According to r²SCAN, CaAuInGa (No. 36) has a magnitude of C_Q(In) of 69.1 MHz, a highest pure quadrupole resonance frequency of indium of 10.8 MHz, an EFG tensor eigenvalue V_zz for Ga of 3.98 ×10²¹ V/m², an asymmetry parameter η of the Ga EFG tensor of 0.61, a magnitude of C_Q(Ga) of 16.4 MHz and a highest pure quadrupole resonance frequency of gallium of 8.71 MHz.

According to r²SCAN, Zr5NiSb3 (No. 193) has a magnitude of C_Q(Sb) of 77.1 MHz and a highest pure quadrupole resonance frequency of antimony of 20.8 MHz.

At the r2SCAN+U level, RbK2PuO5 (Immm) shows a magnitude of C_Q(K) of 3.83 MHz and a highest pure quadrupole resonance frequency of potassium of 1.94 MHz.

According to r²SCAN, HfCo2P2 (I4/mmm) has a magnitude of C_Q(Co) of 15.9 MHz, a highest pure quadrupole resonance frequency of cobalt of 3.41 MHz, an EFG tensor eigenvalue V_zz for P of 4.26 ×10²¹ V/m² and an asymmetry parameter η of the P EFG tensor of 0.00.

According to r²SCAN, La2Mg3Pd2 (No. 12) has a magnitude of C_Q(Pd) of 163 MHz and a highest pure quadrupole resonance frequency of palladium of 45.4 MHz.

According to r2SCAN+rVV10, Ba3GaS4Br (No. 62) has a magnitude of C_Q(Br) of 32.9 MHz and a highest pure quadrupole resonance frequency of bromine of 18.4 MHz.

At the r2SCAN+U level, LaVO3 (No. 74) shows a magnitude of C_Q(V) of 7.53 MHz and a highest pure quadrupole resonance frequency of vanadium of 1.46 MHz.

At the r²SCAN level, ScCr2C2 (Fddd) shows a magnitude of C_Q(Cr) of 10.8 MHz, a highest pure quadrupole resonance frequency of chromium of 5.40 MHz, an EFG tensor eigenvalue V_zz for C of -2.17 ×10²¹ V/m² and an asymmetry parameter η of the C EFG tensor of 0.67.

At the r²SCAN level, Co2NiInC (No. 123) shows a magnitude of C_Q(Ni) of 6.33 MHz, a highest pure quadrupole resonance frequency of nickel of 3.16 MHz, an EFG tensor eigenvalue V_zz for In of -2.75 ×10²¹ V/m², an asymmetry parameter η of the In EFG tensor of 0.00, a magnitude of C_Q(In) of 51.3 MHz and a highest pure quadrupole resonance frequency of indium of 8.55 MHz.

At the r2SCAN+rVV10 level, Cs2RbSnSb2 (No. 72) shows a magnitude of C_Q(Rb) of 18.6 MHz, a highest pure quadrupole resonance frequency of rubidium of 9.42 MHz, an EFG tensor eigenvalue V_zz for Sn of -0.41 ×10²¹ V/m², an asymmetry parameter η of the Sn EFG tensor of 0.74, an EFG tensor eigenvalue V_zz for Sb of -29.5 ×10²¹ V/m² and an asymmetry parameter η of the Sb EFG tensor of 0.59.

According to r²SCAN, Ca2Pt2In (No. 15) has a magnitude of C_Q(In) of 161 MHz and a highest pure quadrupole resonance frequency of indium of 26.8 MHz.

At the r²SCAN level, Y6AsN2S2 (No. 12) shows a magnitude of C_Q(N) of 0.294 MHz, a highest pure quadrupole resonance frequency of nitrogen of 0.239 MHz, an EFG tensor eigenvalue V_zz for S of 2.37 ×10²¹ V/m², an asymmetry parameter η of the S EFG tensor of 0.26, a magnitude of C_Q(S) of 3.97 MHz and a highest pure quadrupole resonance frequency of sulfur of 2.01 MHz.

At the r²SCAN level, SrLa2Cu2 (No. 127) shows a magnitude of C_Q(La) of 29.2 MHz, a highest pure quadrupole resonance frequency of lanthanum of 5.99 MHz, an EFG tensor eigenvalue V_zz for Cu of -4.45 ×10²¹ V/m², an asymmetry parameter η of the Cu EFG tensor of 0.46, a magnitude of C_Q(Cu) of 23.7 MHz and a highest pure quadrupole resonance frequency of copper of 12.2 MHz.

At the r²SCAN level, Co2HfSi (No. 63) shows a magnitude of C_Q(Hf) of 745 MHz, a highest pure quadrupole resonance frequency of hafnium of 149 MHz, an EFG tensor eigenvalue V_zz for Si of 2.50 ×10²¹ V/m² and an asymmetry parameter η of the Si EFG tensor of 0.07.

According to r²SCAN, Y2CoGe (No. 38) has a magnitude of C_Q(Ge) of 4.24 MHz and a highest pure quadrupole resonance frequency of germanium of 0.705 MHz.

At the r²SCAN level, vlodavetsite (Ca2Al(SO4)2ClF2·4H2O) shows a magnitude of C_Q(Al) of 4.00 MHz, a highest pure quadrupole resonance frequency of aluminum of 1.20 MHz, an EFG tensor eigenvalue V_zz for H of 3.45 ×10²¹ V/m², an asymmetry parameter η of the H EFG tensor of 0.13, a magnitude of C_Q(H) of 0.238 MHz and a highest pure quadrupole resonance frequency of hydrogen of 0.186 MHz.

At the r2SCAN+rVV10 level, C15H15NO6S (No. 2) shows a magnitude of C_Q(S) of 14.9 MHz and a highest pure quadrupole resonance frequency of sulfur of 7.50 MHz.

At the r²SCAN level, LaYPdGa (No. 38) shows a magnitude of C_Q(Ga) of 5.70 MHz and a highest pure quadrupole resonance frequency of gallium of 3.10 MHz.

At the r²SCAN level, Sc2Zr3NbN6 (No. 12) shows a magnitude of C_Q(Nb) of 7.32 MHz and a highest pure quadrupole resonance frequency of niobium of 1.17 MHz.

At the r2SCAN+rVV10 level, ordered RuI2.5Cl0.5 (No. 38) shows a magnitude of C_Q(Cl) of 39.5 MHz and a highest pure quadrupole resonance frequency of chlorine of 19.8 MHz.

At the r²SCAN level, Ba2Pt4Ga3Ge (P-4m2) shows a magnitude of C_Q(Ge) of 24.9 MHz and a highest pure quadrupole resonance frequency of germanium of 4.15 MHz.

At the r2SCAN+rVV10 level, Ba2ZnGeO (No. 11) shows a magnitude of C_Q(Ge) of 13.0 MHz, a highest pure quadrupole resonance frequency of germanium of 2.00 MHz, an EFG tensor eigenvalue V_zz for O of 2.67 ×10²¹ V/m², an asymmetry parameter η of the O EFG tensor of 0.41, a magnitude of C_Q(O) of 1.65 MHz and a highest pure quadrupole resonance frequency of oxygen of 0.481 MHz.

At the r²SCAN level, Au6Ga2Sb (No. 12) shows a magnitude of C_Q(Sb) of 239 MHz and a highest pure quadrupole resonance frequency of antimony of 71.8 MHz.

According to r²SCAN, SrHfO3 (No. 74) has a magnitude of C_Q(Hf) of 307 MHz and a highest pure quadrupole resonance frequency of hafnium of 62.6 MHz.